Q: What does PBEsol give for TiRu₄ (space group I4/m, No. 87) (remark: without LO-TO splitting)?
A: The highest optical phonon frequency at Γ is 246 cm^-1.

Q: What does HSE06 give for CoSbO₄ (space group Cmmm, No. 65)?
A: The calculated smallest direct band-gap energy Eg,dir is 2.29 eV, the calculated energy gap including spin-orbit interaction is 2.31 eV and the calculated Eg^dir (with SOC) is 2.31 eV.